As₂Na₄Sr in R3̄m, rhombohedral was studied in r2SCAN+rVV10, where its energy above the convex hull equals 38 meV atom⁻¹, its cohesive energy of the solid equals 2.53 eV atom⁻¹ and its volumetric mass density equals 3.12 g/cm^3. Within HSE06, the (10-14) surface of SrZr4(PO4)6 in R-3 (ending in O over ZrO, from the bulk band edges) is found to have a surface electron affinity (EA) of 1.96 eV. Nb₃S₈Se in C2/m, monoclinic was studied in rVV10, where its formation energy per atom equals -0.77 eV atom⁻¹. Within r2SCAN, Sc6GeSe3S2 in C2/m is found to have an interband contribution to ε2 at 3 eV of 5.8 and an interband contribution to ε2 at 5 eV of 7.5. MgZn3O4 in Pm-3m was studied in r2SCAN+rVV10, where its formation energy per atom equals -1.96 eV atom⁻¹. Within r2SCAN+rVV10, SnSe(010) (Cmcm)/MgF₂(100) is found to have a work of separation of 0.25 J/m^2, a minimum atom–atom distance between film and substrate of 3.00 Å and a potential step due to the interface dipole of -0.18 eV. Within r2SCAN, Nb2FeCo3 in P63/mmc is found to have a product of resistivity and electron mean free path along the least favourable axis of 20.7 ×10⁻¹⁶ Ω m². Within r2SCAN, InNbTi in P6₃/mmc, hexagonal is found to have an occupation n_3d per Ti atom of 2.9, a barycentre of the filled part of the Ti 3d band referenced to the Fermi energy of -1.40 eV, an occupation n_4d per Nb atom of 4.3, a barycentre of the filled part of the Nb 4d band referenced to the Fermi energy of -1.65 eV, an occupation n_5s per In atom of 1.1 and a barycentre of the filled part of the In 5s band referenced to the Fermi energy of -6.32 eV.